[r²SCAN+U] tetragonal MoFe₂O₆ in P4₂/mnm, No. 136: unit cell volume = 191.9 Å³, number of formula units Z = 2
[MS-B86bl] NbAs in I41md: unit cell volume (Z = 4) = 138.8 Å³
[r²SCAN+rVV10] CdZn2Sn3N6 in Pna21: unit cell volume (Z = 4) = 674.4 Å³, volume per atom = 14.05 Å³
[PET-MAD-S 1.6 (machine-learned potential)] Sc2GaN3 in P3m1: unit cell volume = 160.0 Å³, number of atoms in the cell = 12, volume per atom = 13.33 Å³
[PBE] Mo2N in R-3m: unit cell volume (hexagonal axes) = 108.9 Å³, number of formula units Z = 3
[r2SCAN] triclinic SnHfGeSiO₈ in P-1, No. 2: unit cell volume (12 atoms) = 124.6 Å³
[PBEsol] rhombohedral Bi: unit cell volume (hexagonal axes) = 206.0 Å³, number of atoms in the cell = 6
[MACE-MPA-0 (machine-learned potential)] cubic AlMn₃ in Fm-3m, No. 225 (remark: not the ground state): unit cell volume = 189.7 Å³, number of atoms in the cell = 16